KHgBO₃ (C2/c); DFT (PBEsol); conventional cell volume (Z = 4) 397.2 Å³
Ir₃Pt₂Ni intermetallic (P-1); DFT (r2SCAN); volume of the conventional unit cell 84.14 Å³; number of atoms in the cell 6; volume per atom 14.02 Å³
Au₃AgIn₃Bi₂ intermetallic (C222₁); hybrid DFT (HSE06); unit cell volume (Z = 4) 907.0 Å³; volume per atom 25.19 Å³
LiNbP3O10H (C2); MACE-MPA-0 (machine-learned potential); volume of the conventional unit cell 538.8 Å³; number of atoms in the cell 32; volume per atom 16.84 Å³